DFT results

compound, symmetry, functional, result
InAl3C3, No. 187, LDA, density of states within about 0.2 eV of the Fermi level 0.266 states/eV per atom
HfMoB2, No. 38, r²SCAN, volume 11.4 Å³ per atom
NbCu, No. 141, PET-MAD-S 1.6 (machine-learned potential), lowest optical phonon at the zone centre (negative if imaginary) 74.31 cm⁻¹
NaCu4As2, No. 166, r²SCAN, shear modulus 22 GPa; Young's modulus 59 GPa